PBEsol run on Li (lithium) (#225) finished: unit cell volume (4 atoms) = 80.72 Å³
PET-OMat-S (machine-learned potential) run on Sc2MoSi5 (I4mm) finished: volume of the unit cell = 247.4 Å³, number of formula units Z = 2
PBEsol run on GaBAs2 (P-4m2) finished: volume of the conventional unit cell = 71.33 Å³, number of atoms in the cell = 4
r²SCAN+D4 run on Mg4BiSbAs2O12 (Amm2) finished: unit cell volume (Z = 2) = 513.7 Å³, volume per atom = 12.84 Å³